Calculated properties

r2SCAN+rVV10 run on PdGa2Br8 (C2/m) finished: elastic constant (C11) = 27.6 GPa, elastic constant (C12) = 5.4 GPa, elastic constant (C13) = 12.0 GPa, elastic constant (C22) = 12.6 GPa, elastic constant (C23) = 6.4 GPa, elastic constant (C33) = 20.3 GPa